Within HSE06, GaC2H6TeI in P1 is found to have a theoretical least direct gap of 2.08 eV.